{"formula": "trigonal Mg₃Sb₂(0001)/monoclinic VS₄(111̄) heterojunction", "xc": "r2SCAN+rVV10 with HSE06 band edges", "valence offset (film less substrate) [eV]": 1.32, "conduction offset (film less substrate) [eV]": 0.28}
{"formula": "cubic BaF₂(110)/orthorhombic LaOS(201) heterojunction", "xc": "r2SCAN+rVV10 with HSE06 band edges", "valence offset (film less substrate) [eV]": -5.04, "conduction offset (film less substrate) [eV]": 1.28}
{"formula": "P-4m2 CdZnTe2(001) [zincblende (100)] on F-43m AlSb(100), fit 2", "xc": "HSE06", "remark": "not checked against measurements", "valence offset (film less substrate) [eV]": -0.12, "conduction offset (film less substrate) [eV]": -0.14}
{"formula": "F-43m GaAs(110) on F-43m SiGe(110), fit 2", "xc": "r2SCAN+rVV10 with dielectric-dependent hybrid r2SCAN band edges", "remark": "this method missed its lab check", "valence offset (film less substrate) [eV]": -0.37, "conduction offset (film less substrate) [eV]": -0.04}
{"formula": "I41/a BaAu2O4(112) on I41/amd ScVO4(101)", "xc": "r2SCAN+rVV10 with HSE06 band edges", "valence offset (film less substrate) [eV]": 0.99, "conduction offset (film less substrate) [eV]": -0.14}
{"formula": "palmierite-type Sr₃V₂O₈(0001)/rhombohedral Ga₂O₃(011̄2) heterojunction", "xc": "r2SCAN+rVV10 with HSE06 band edges", "valence offset (film less substrate) [eV]": -0.32, "conduction offset (film less substrate) [eV]": 0.28}
{"formula": "P63mc BeO(0001)B on P3221 SiO2(10-10), fit 4", "xc": "r2SCAN+rVV10 with HSE06 band edges", "valence offset (film less substrate) [eV]": 1.38, "conduction offset (film less substrate) [eV]": 3.11}
{"formula": "defect chalcopyrite ZnAl₂Te₄(100)/tetragonal CuInSe₂(110) heterojunction", "xc": "r2SCAN+rVV10 with HSE06 band edges", "valence offset (film less substrate) [eV]": -1.05, "conduction offset (film less substrate) [eV]": 0.405}